DFT results

We ran r2SCAN+rVV10 shifted to the HSE06 gap on MgSn5Te6 (C2/m) and found that its calculated absorption onset relative to the band gap is 0.41 eV, its direct-transition absorption onset at α = 10 × 10⁴ cm⁻¹ is 1.04 eV, its absorption coefficient at 589 nm from direct transitions is 110 per μm and its photovoltaic efficiency limit of a 0.5 μm film from direct optical transitions is 7.1 %.